Simulation summary

compound, space group, functional, remark, total magnetic moment [μB/formula unit]
cesium hexafluorotantalate(V) (CsTaF6), R-3, r2SCAN meta-GGA, -, 0.00
NiPr4Sb4, P-4m2, r2SCAN meta-GGA, 4f moments left out, 0.00
Mn3Sr2PN3, Imm2, r2SCAN meta-GGA, -, 0.00
Bi3CaO6, R-3, r2SCAN+rVV10, -, 0.00
CrCsF4, P-62m, r2SCAN meta-GGA, other calculations of this phase find no net moment, 3.0
CoTbSi2, Cmcm, DFT (PBE), 4f moments left out, 0.00
Cu2BaO4, P4/mnc, HSE06+D3, -, 0.00
Ga2ZnTi3, P4/mmm, r2SCAN meta-GGA, -, 0.00
Zn2ZrSc, Fm-3m, DFT (PBE), -, 0.00
Gd4MnFe3Si4, I-42m, PBEsol+SOC, another spin order may be lower, 30.26
LuFe2, P63/mmc, r2SCAN meta-GGA, -, 3.83
NpAc3Ca2N6, P-1, r2SCAN meta-GGA, -, 2.00
Bi3Sm, Im-3m, r2SCAN+rVV10, 4f moments left out, 0.00
NbV2Co3Sb3, Imm2, DFT (PBE), -, 3.00
BiAl2P, I-42d, HSE06+D3, -, 0.00
NiMnY2Si2, P21/m, r2SCAN meta-GGA, -, 0.00
Al2Cu2Pt3, I4/mmm, DFT (PBEsol), -, 0.00
NbVCo3, P-1, r2SCAN meta-GGA, -, 0.00
VTi2Mg6O5N4, P2/c, r2SCAN meta-GGA, -, 0.00
half-Heusler NiTmSb, -, DFT (PBEsol), other calculations of this phase find no net moment, 1.70
Ti2LaSrO6, Imm2, r2SCAN+U, -, 1.0
Pt6MoTi, P4/mmm, DFT (PBEsol), another spin order may be lower, 1.72
ZnV3P4O14, P21/c, r2SCAN+U, -, 0.00
Sr2HfTiO6, P21/c, r2SCAN meta-GGA, -, 0.00
eta-Co3Mo3N, -, r2SCAN meta-GGA, -, 6.04
CsBr2F, P4/mmm, r2SCAN+rVV10, -, 0.00
RuTlK2Br6, P-1, r2SCAN+rVV10, -, 0.00
lithium borocarbide (LiBC), P63/mmc, r2SCAN+rVV10, -, 0.00
ZnTl2SiTe4, I-42m, r2SCAN meta-GGA, -, 0.00
CrSc2F8, C2/m, r2SCAN+U, -, 4.00
Bi4Te3S3, R3m, r2SCAN+rVV10, -, 0.00
HfCaF6, P-31c, HSE06 hybrid DFT, -, 0.00